r2SCAN meta-GGA gives cubic IrZrSr₂O₆ (Fm3̄m) a maximum oxygen nuclear quadrupole resonance (NQR) frequency of 1.16 MHz.

r2SCAN+rVV10 predicts that Li2CeBr6 (P-31m) has a maximum bromine nuclear quadrupole resonance (NQR) frequency of 20.6 MHz.

r2SCAN meta-GGA gives cubic ZrRhBa₂O₆ (Fm3̄m) a maximum oxygen nuclear quadrupole resonance (NQR) frequency of 1.41 MHz.

r2SCAN meta-GGA gives K2NaInH6 (Fm-3m) a maximum hydrogen nuclear quadrupole resonance (NQR) frequency of 0.026 MHz.

r2SCAN meta-GGA gives hexagonal AuNi₃YB (P6/mmm) a maximum boron nuclear quadrupole resonance (NQR) frequency of 0.209 MHz.